{"formula": "rhombohedral Bi", "sg": "R-3m, no. 166", "xc": "r2SCAN+rVV10", "bulk modulus [GPa]": 35, "experimental value": "bulk modulus = 31.3 GPa (cast)"}
{"formula": "magnesium hafnium antimonide Mg14HfSb", "sg": "Amm2, no. 38", "xc": "DFT-r2SCAN", "mean Bader basin volume (Mg) [Å³]": 17.2, "mean Bader basin volume (Hf) [Å³]": 62.4, "mean Bader basin volume (Sb) [Å³]": 45.6}
{"formula": "yttrium tin bismuth selenide Y6Sn2BiSe3", "sg": "C2/m, no. 12", "xc": "r2SCAN+rVV10", "mean Bader basin volume (Y) [Å³]": 16.8, "mean Bader basin volume (Sn) [Å³]": 40.7, "mean Bader basin volume (Bi) [Å³]": 41.5, "mean Bader basin volume (Se) [Å³]": 34.1}
{"formula": "cesium fluoride CsF2", "sg": "I4/mmm, no. 139", "xc": "DFT-r2SCAN", "energy of formation [eV/atom]": -2.05}